Au₅Pt (space group P2/m, monoclinic) was studied in BEEF-vdW (remark: doubtful: it includes the strain energy of another functional's geometry), where its enthalpy of formation equals 0.05 eV atom⁻¹.
Within r2SCAN+rVV10, copper(II) hexafluoroarsenate (Cu(AsF₆)₂) (space group P1̄, triclinic) is found to have an energy above the convex hull of 0.0 meV per atom, a cohesion energy of 3.60 eV atom⁻¹ and a mass density of 4.17 g/cm³.
Within r2SCAN, InPdCa₄ (space group C2/c, monoclinic) (remark: elastically unstable) is found to have a single-crystal elastic constant C44 of 6.3 GPa, a single-crystal elastic constant C55 of 9.6 GPa, a single-crystal elastic constant C66 of 0.6 GPa, a single-crystal elastic constant C15 of 7.2 GPa, a single-crystal elastic constant C25 of 6.7 GPa and a single-crystal elastic constant C35 of -2.5 GPa.
PdBr₄ (space group I4₁md, tetragonal) was studied in HSE03, where its cell volume per atom equals 28.5 Å³/atom.